Computed values

* LaMn6Al6 in Imm2: DFT-r2SCAN net magnetization 0.00 μB/atom
* BaAl2Ti2O8 in P-3, no. 147: DFT-HSE06 calculated min. direct gap 6.68 eV, calculated Eg^SOC 6.58 eV, density ρ 3.24 g cm⁻³, energy above the convex hull of competing phases 22 meV per atom
* Mn6N in P-31m, no. 162: DFT-PBEsol electronic density of states near the Fermi level (within about 0.2 eV) 1.067 states/eV per atom
* BaSc2(P2O7)2 in P-1, no. 2, T/K = 300: DFT-r2SCAN median phonon mean free path for heat conduction 7.6 nm, median vg (heat carriers) 2.5 km/s, median lifetime of heat-carrying phonons 3.6 ps
* Bi8Te3 in R-3m, -0.5% biaxial strain in the (0001) plane: DFT-r2SCAN length of lattice vector a 4.477 Å, cell length c 68.57 Å, density ρ 8.599 g cm⁻³, average nearest-neighbour interatomic distance 3.088 Å, minimum first-shell distance around Bi 3.054 Å, maximum first-shell Bi–neighbour separation r_max 3.276 Å
* K2Na2Li2Co2O5 in P42/mnm: r2SCAN+U calculated energy gap 2.72 eV
* Zr2Pt2GaBi in I-42d, no. 122, H_i, at the allowed chemical potentials that minimize its formation energy: r2SCAN with HSE06 band edges E_form (EF at midgap) 1.25 eV
* gallium orthoniobate in C2/m, no. 12, Gd_Nb: DFT-HSE06 (remark: 4f levels left out) E(-/2-) - E_VBM 2.17 eV, E_CBM - E(-/2-) 2.95 eV
* YWN3 in Ama2, no. 40, mobile electrons: HSE06 + SOC max. power factor/τ (T = 300 K) 7.5 ×10¹⁰ W/(m K² s), max. power factor/τ (T = 600 K) 14 ×10¹⁰ W/(m K² s), max. power factor/τ (T = 900 K) 20 ×10¹⁰ W/(m K² s)
* Ba2CaF6 in Immm, no. 71: DFT-r2SCAN energy offset between the first and second valence bands 0.00 eV
* B20 iron monogermanide, (100) facet: DFT-r2SCAN surface energy per unit area 1.31 J/m2
* rutile magnesium difluoride in P4_2/mnm, no. 136, V_F: DD-RSH-CAM E(+/0) - E_VBM 10.46 eV, E_CBM - E(+/0) 3.78 eV, E(0/-) - E_VBM 11.71 eV, E_CBM - E(0/-) 2.53 eV
* BaScRhO6 in P-31c, -3% biaxial strain in the (0001) plane: BEEF-vdW maximum local spin moment 0.916 Bohr magnetons
* monoclinic HfO2 in P21/c, C on O's site next to Mg on Hf's site: DFT-HSE06 (remark: shallow levels aren't counted) minimum stable defect charge q -4 e
* Tl2YAcSe4 in P2/m, no. 10: r2SCAN+rVV10 shifted to the HSE06 gap calculated optical absorption onset relative to Eg 0.82 eV, threshold energy for direct absorption of 10 per micrometer 3.45 eV, α at 589 nm (direct transitions only) 0.00 per μm, maximum theoretical PV efficiency for a 0.5-micrometer-thick absorber (direct absorption only) 7.3 %
* Ag2NiCl6 in C2/m, no. 12: r2SCAN+U stabilisation energy of spiral magnetic order with respect to the lowest-energy collinear order 0.0 meV per magnetic atom, spin-spiral rotation angle per unit length 0 ° per nm, spin-spiral turn angle between the closest neighbors that turn, measured from collinear alignment 0.00 degrees, relative reduction in the energy cost of a spin twist due to competing magnetic couplings 80 %